Simulation summary

Cu2 Ir1 Ni1 O6 in R3; r²SCAN+U; cell volume V (hexagonal axes): 298.8 Å³; number of formula units Z: 3
potassium sodium niobate in R3m; MACE-MPA-0 (machine-learned potential); cell volume V (hexagonal axes): 403.3 Å³; number of atoms in the cell: 30
iron selenide in P4/nmm; rev-vdW-DF2 (remark: doubtful); cell volume V (Z = 2): 72.60 Å³
B2 Cr1 Mo1 in Amm2; DFT-PBEsol; cell volume V: 73.65 Å³; number of formula units Z: 2; volume per atom: 9.206 Å³
ordered Al0.5In0.5Sc in Pmmm; WC; cell volume V: 80.93 Å³; number of atoms in the cell: 4; volume per atom: 20.23 Å³
Co6 Ga5 in C2/m; DFT-r2SCAN; cell volume V (44 atoms): 550.9 Å³
GaAl5Sb6 in Pmm2; DFT-r2SCAN; cell volume V (Z = 1): 353.4 Å³
P2 Si2 Ta1 V1 in P4mm; DFT-PBEsol; cell volume V (6 atoms): 83.34 Å³
Ir2Si3Ge in Pm; HSE12s; cell volume V: 93.84 Å³; number of formula units Z: 1
Nb1 O8 Ti3 in P2/m; MACE-MPA-0 (machine-learned potential); cell volume V (Z = 1): 133.6 Å³
La5Rh2Ga in I4/mcm; DFT-r2SCAN; cell volume V: 890.6 Å³; number of atoms in the cell: 32
Fe3 N1 Rh1 in Pm-3m; PET-OMat-S (machine-learned potential); cell volume V (Z = 1): 56.26 Å³
Cs2Mg2PBi in P4mm; PET-MAD-S 1.6 (machine-learned potential); cell volume V (Z = 1): 199.1 Å³; volume per atom: 33.19 Å³
Ga3 Ni1 O3 in Pm; DFT-r2SCAN; cell volume V (70 atoms): 774.2 Å³
Al2 Hf2 Ir2 Mn1 Ni1 in P-4m2; PET-OMat-S (machine-learned potential); cell volume V: 119.7 Å³; number of atoms in the cell: 8
Na3Sr5Nb4V4O24 in C2; DFT-r2SCAN; cell volume V (80 atoms): 961.6 Å³; volume per atom: 12.02 Å³
Cs1 La1 O4 Ti1 in P4/nmm; DFT-HSE06; cell volume V (14 atoms): 234.4 Å³
Mo3 Se8 Ti1 in Imm2; r²SCAN+rVV10; cell volume V (24 atoms): 504.1 Å³
P1 Zn2 Zr6 in P-62m; r²SCAN+D3(BJ); cell volume V (9 atoms): 175.5 Å³; volume per atom: 19.51 Å³
Hf1 Se1 in I41md; PET-MAD-S 1.6+D3(BJ) (machine-learned potential); cell volume V: 152.5 Å³; number of atoms in the cell: 8
Ge2 Mn6 Sn4 Tm1 in P6/mmm; DFT-PBE; cell volume V: 214.2 Å³; number of formula units Z: 1
C2 Nb4 Te3 in P-6m2; DFT-PBE; cell volume V (Z = 1): 178.8 Å³
Ga2 N1 P1 in R3m; optB88-vdW; cell volume V (hexagonal axes, Z = 3): 195.9 Å³
coloradoite (mercury telluride); DFT (LDA); cell volume V: 266.4 Å³; number of formula units Z: 4; volume per atom: 33.30 Å³